First-principles data

Compound, Space group, Case, measured, Functional, Result
Mn2VF6, P42/mnm, -, -, r2SCAN+U, isochoric heat capacity (50 K) 36.0 J/(mol K); isochoric heat capacity (100 K) 96.3 J/(mol K); isochoric heat capacity (200 K) 167.4 J/(mol K); isochoric heat capacity (298 K) 194.4 J/(mol K); isochoric heat capacity (600 K) 216.0 J/(mol K); isochoric heat capacity (1000 K) 221.4 J/(mol K)
rhombohedral BaTiO3, "R3m, no. 160", at p = 4 GPa, "BaTiO3 (P4mm) at ambient pressure: linear thermal expansion coefficient = 6.4 10⁻⁶/K (along c); BaTiO3 (perovskite, P4mm) at ambient pressure: linear thermal expansion coefficient = 10 10⁻⁶/K (300 to 700 K); BaTiO3 (tetragonal perovskite, P4mm) at ambient pressure: Grüneisen parameter = 1 (293 K); BaTiO3 (tetragonal, P4mm) at ambient pressure: linear thermal expansion coefficient = 15.7 10⁻⁶/K (single crystal, in the basal plane, 293 K), heat capacity = 102 J/(mol K)", PET-OMAD-S (machine-learned potential), lowest optical phonon at the zone centre (negative if imaginary) 160.2 cm⁻¹; mean linear thermal expansion coefficient at 300 K 3.942 10⁻⁶/K; thermal expansion coefficient across the c axis at 300 K 6.299 10⁻⁶/K; thermal expansion coefficient along the c axis at 300 K -0.771 10⁻⁶/K; mean Grüneisen parameter at 300 K 0.598; heat capacity at constant pressure at 300 K 101.35 J/(mol K)
CaY3Ru, P21/m, -, -, r2SCAN, energy above hull 64 meV/atom; cohesive energy 4.32 eV/atom; states at Fermi level 1.01 per eV per atom; unenhanced Sommerfeld coefficient 11.90 mJ/(mol K²); density 4.50 g/cm³
V5RuGa2, P-4m2, -, -, r2SCAN, energy above hull 0.0 meV/atom; cohesive energy 4.78 eV/atom; states at Fermi level 1.04 per eV per atom; unenhanced Sommerfeld coefficient 19.52 mJ/(mol K²); density 7.73 g/cm³
monoclinic PtAg2Au6, "C2/m, no. 12", -, -, r2SCAN, energy above hull 45 meV/atom; cohesive energy 3.56 eV/atom; states at Fermi level 0.28 per eV per atom; unenhanced Sommerfeld coefficient 5.94 mJ/(mol K²); density 16.94 g/cm³; formation energy with spin-orbit coupling -0.003 eV/atom
tetragonal Nb4Ni4Si7, "I4/mmm, no. 139", -, -, r2SCAN, isochoric heat capacity (50 K) 40 J/(mol K); isochoric heat capacity (100 K) 153 J/(mol K); isochoric heat capacity (200 K) 280 J/(mol K); isochoric heat capacity (298 K) 326 J/(mol K); isochoric heat capacity (600 K) 362 J/(mol K); isochoric heat capacity (1000 K) 369 J/(mol K)
cubic MgFe3C, "Pm-3m, no. 221", -, -, PBEsol+DMFT, electronic heat capacity coefficient γ 64.95 mJ/(mol K²)
tetragonal LaNiRuSi2, "I-4m2, no. 119", -, -, r2SCAN, energy above hull 36 meV/atom; cohesive energy 5.67 eV/atom; states at Fermi level 0.45 per eV per atom; unenhanced Sommerfeld coefficient 5.25 mJ/(mol K²); density 6.91 g/cm³
orthorhombic ordered TiGe1.5Si0.5, "Pmma, no. 51", -, -, r2SCAN, vibrational entropy (50 K) 4.2 J/(mol K); vibrational entropy (100 K) 20.4 J/(mol K); vibrational entropy (200 K) 55.2 J/(mol K); vibrational entropy (298 K) 81.0 J/(mol K); vibrational entropy (600 K) 130.8 J/(mol K); vibrational entropy (1000 K) 168.3 J/(mol K)
RbSO2F, P21/m, -, -, r2SCAN, vibrational entropy (50 K) 29.0 J/(mol K); vibrational entropy (100 K) 68.5 J/(mol K); vibrational entropy (200 K) 122.5 J/(mol K); vibrational entropy (298 K) 160.0 J/(mol K); vibrational entropy (600 K) 234.5 J/(mol K); vibrational entropy (1000 K) 294.0 J/(mol K)
trigonal Ni2CoS3, "P3m1, no. 156", -, -, r2SCAN, energy above hull 61 meV/atom; cohesive energy 4.25 eV/atom; states at Fermi level 0.47 per eV per atom; unenhanced Sommerfeld coefficient 6.66 mJ/(mol K²); density 4.59 g/cm³
tetragonal RuCo2Si3, "P4/mmm, no. 123", -, -, PBEsol, entropy at 298.15 K 159.30 J/(mol K)